## KGeH3 (space group P21/m), H vacancy, site 2e at 0.72 0.25 0.84, in equilibrium with the phases into which the crystal would decompose
r²SCAN with HSE06 band edges results
remark: From another starting structure this defect rearranged the whole cell, so a lower form exists, its energies are upper limits, and its levels may be wrong
formation energy E_f of the defect with charge +1 for a Fermi level at the top of the valence band: 0.00 eV
formation energy E_f of the defect with charge 0 for a Fermi level at the top of the valence band: 0.77 eV
formation energy E_f of the defect with charge -1 for a Fermi level at the top of the valence band: 2.97 eV

## CaCu2O4 (space group I41/a), Cu vacancy, in equilibrium with the phases into which the crystal would decompose
r²SCAN with HSE06 band edges results
remark: further charges may be stable
formation energy E_f of the defect with charge +2 for a Fermi level at the top of the valence band: 1.26 eV
formation energy E_f of the defect with charge +1 for a Fermi level at the top of the valence band: 2.00 eV
formation energy E_f of the defect with charge 0 for a Fermi level at the top of the valence band: 4.03 eV
formation energy E_f of the defect with charge -1 for a Fermi level at the top of the valence band: 5.93 eV
formation energy E_f of the defect with charge -2 for a Fermi level at the top of the valence band: 8.88 eV
formation energy E_f of the defect with charge -3 for a Fermi level at the top of the valence band: 11.46 eV

## tetragonal Hf2Y2O5Se2 (space group I4/mmm, no. 139), V_Y defect, at the chemical potential limit most favorable to the defect
r²SCAN with HSE06 band edges results
formation energy E_f of the defect with charge +1 for a Fermi level at the top of the valence band: 2.14 eV
formation energy E_f of the defect with charge -2 for a Fermi level at the top of the valence band: 4.00 eV
formation energy E_f of the defect with charge -3 for a Fermi level at the top of the valence band: 4.88 eV

## hexagonal Ta6O19Te2 (space group P6_3/m, no. 176), Ta_i defect, at the chemical potential limit most favorable to the defect
r²SCAN+rVV10 with HSE06 band edges results
remark: further charges may be stable
formation energy E_f of the defect with charge +5 for a Fermi level at the top of the valence band: -8.00 eV